crystal & method & net moment [μB per formula unit] \\
\hline
FeSi-type PdAl & DFT-r2SCAN & 0.00 \\